Computed values

Formula; Symmetry; Method; Result
Heusler TiRu2Si; -; r2SCANh; "unit cell volume 209.8 Å³; number of atoms in the cell 16"
CsTh2(PO4)3; C2/c; r2SCAN meta-GGA; "unit cell volume 1003 Å³; number of formula units Z 4"
K2SnH5F; I4mm; r2SCAN meta-GGA; "unit cell volume (Z = 2) 279.5 Å³; volume per atom 15.53 Å³"
Li2MnF6; P42/mnm; CHGNet 0.3.0 (machine-learned potential); unit cell volume (18 atoms) 193.5 Å³
WMo; Cmmm; DFT (PBE); "unit cell volume 63.97 Å³; number of formula units Z 2"
Ru3Nb; Pmm2; MACE-MPA-0 (machine-learned potential); unit cell volume (4 atoms) 59.57 Å³
BeNaSi2P; P3m1; r2SCAN meta-GGA; unit cell volume (5 atoms) 91.10 Å³
Ga3AuBa; I4mm; r2SCAN meta-GGA; "unit cell volume 226.1 Å³; number of atoms in the cell 10; volume per atom 22.61 Å³"
SiIn; I-4m2; PET-OMAD-S (machine-learned potential); unit cell volume (Z = 2) 82.98 Å³
Rh6PbSi4; P-6m2; DFT (PBE); "unit cell volume 163.2 Å³; number of atoms in the cell 11"
Ir3Co3Ti2; R-3m; optB88-vdW; unit cell volume (hexagonal axes, Z = 3) 317.3 Å³
GaMg2SbO6; R3; HSE06 hybrid DFT; "unit cell volume (hexagonal axes, 30 atoms) 315.3 Å³; volume per atom 10.51 Å³"